| Formula | Space group | System | Functional | Remark | Result |
|---|---|---|---|---|---|
| orthorhombic InRh5Mg6 | Immm | - | r²SCAN | - | volume per atom 15.5 A^3/atom |
| monoclinic nickel diphosphide | - | n-type carriers | r2SCAN+SOC | The undoped crystal's own electrons and holes change the coefficient by 10 μV/K or more up to 10¹⁸ per cm³ at 600 K and up to 10¹⁹ at 900 K, and the second set's often at heavier doping and lower temperature too. Those values hang on the gap, and on giving electrons and holes the same relaxation time. r2SCAN usually makes a gap too narrow | peak relaxation-time-normalized power factor at 300 K 16 ×10¹⁰ W/(m K² s); peak relaxation-time-normalized power factor at 600 K 49 ×10¹⁰ W/(m K² s); peak relaxation-time-normalized power factor at 900 K 89 ×10¹⁰ W/(m K² s) |
| monoclinic C6H24F6N2O2Sn | C2/m | - | r2SCAN+rVV10 | - | distance between the nearest hydrogen and oxygen atoms 0.98 Å; distance between the nearest nitrogen and hydrogen atoms 1.05 Å; distance between the nearest hydrogen and carbon atoms 1.09 Å; distance between the nearest hydrogen and fluorine atoms 1.72 Å; distance between the nearest tin and fluorine atoms 1.96 Å |
| RbBaVSe4 | P21/m | - | r2SCAN+rVV10 | - | Ba NQCC (absolute value) 33.6 MHz; max. NQR freq. (Ba) 19.4 MHz; EFG tensor eigenvalue V_zz for V -1.62 ×10²¹ V/m²; EFG asymmetry parameter η at the V site 0.28; V NQCC (absolute value) 2.04 MHz; max. NQR freq. (V) 0.434 MHz |